DFT results

In<sub>3</sub>O<sub>3</sub>N [R-3m, no. 166] by r²SCAN => mean atomic volume 13.7 Å3/atom
melt-quenched amorphous 33.3Ga<sub>2</sub>O<sub>3</sub>·66.7ZnO by r2SCAN+rVV10 (remark: a learned potential made the glass; this method failed its lab check; its conductivities tend to be low) => AF thermal conductivity at 100 K 0.471 W/m·K, AF thermal conductivity at 150 K 0.606 W/m·K, AF thermal conductivity at 200 K 0.695 W/m·K, AF thermal conductivity at 250 K 0.756 W/m·K, AF thermal conductivity at 400 K 0.850 W/m·K, AF thermal conductivity at 500 K 0.879 W/m·K
Ru2Ge [P63/mmc] by BEEF-vdW => magnetization M 0.32 μB/atom
interfacial Ge occupying an Ga-or-In site in the TiN(001)/In<sub>0.5</sub>Ga<sub>0.5</sub>As(001) contact, areal density 1.44 × 10¹⁴ cm⁻² by r²SCAN (remark: the Fermi level reaches a band edge; an idealized interface; this method failed its lab check on Si and Ge) => change in n-type Schottky barrier height (doped − undoped) -0.13 eV